Computed values

## ScMgAu2 (space group Fm-3m)
DFT (r2SCAN) results
unit cell volume: 293.9 Å³
number of formula units Z: 4

## Cd₅Zn₅S₂Te₈ (space group Cm, monoclinic)
DFT (PBEsol) results
unit cell volume (40 atoms): 1161 Å³

## C₁₃H₁₉ClO₃ (space group P1̄, triclinic)
r2SCAN+rVV10 results
unit cell volume: 584.6 Å³
number of formula units Z: 2

## CaMgO₄ (space group P2₁/c, monoclinic)
DFT (PBEsol) results
volume of the conventional unit cell (Z = 2): 132.4 Å³

## Tl₃VSe₄ (space group I4̄3m, cubic)
r2SCAN+rVV10 results
volume of the conventional unit cell: 461.6 Å³
number of formula units Z: 2

## ThCr2Si2-type LaCo₂Si₂ (space group I4/mmm, tetragonal)
DFT (r2SCAN) results
volume of the conventional unit cell: 162.1 Å³
number of atoms in the cell: 10

## NiBiIn₄ (space group P4/mmm, tetragonal)
DFT (PBEsol) results
volume of the conventional unit cell: 148.9 Å³
number of atoms in the cell: 6

## K₂BaO₂ (space group P3̄m1, trigonal)
r2SCAN+rVV10 results
volume of the conventional unit cell: 103.7 Å³
number of atoms in the cell: 5

## Nb4Mn6SiGe (space group P-3m1)
hybrid DFT (HSE06) results
remark: doubtful
conventional cell volume: 191.9 Å³
number of formula units Z: 1
volume per atom: 15.99 Å³

## Lu2ScIr2Ga3 (space group P-6m2)
DFT (PBE) results
cell volume V: 153.4 Å³
number of atoms in the cell: 8
volume per atom: 19.18 Å³

## TiTaCu2 (space group P2/m)
HISS results
volume of the unit cell: 59.95 Å³
number of atoms in the cell: 4

## EuSiN₂ (space group P3m1, trigonal)
DFT (PBEsol) results
unit cell volume (4 atoms): 53.84 Å³
volume per atom: 13.46 Å³